compound	symmetry	case	theory	result
CdBeTe2	Pmc21	-	r²SCAN+rVV10	rms displacement along one axis at 0 K (Cd) 0.046 Å; rms displacement along one axis at 0 K (Be) 0.074 Å; rms displacement along one axis at 0 K (Te) 0.040 Å
Ca4N2S	Cmcm	negative charge carriers (e⁻)	r²SCAN + SOC	Seebeck coefficient at 900 K (doping 1e+18 per cm³) -576 μV/K; Seebeck coefficient at 900 K (doping 1e+19 per cm³) -380 μV/K; Seebeck coefficient at 900 K (doping 1e+20 per cm³) -202 μV/K; Seebeck coefficient at 900 K (doping 1e+21 per cm³) -93 μV/K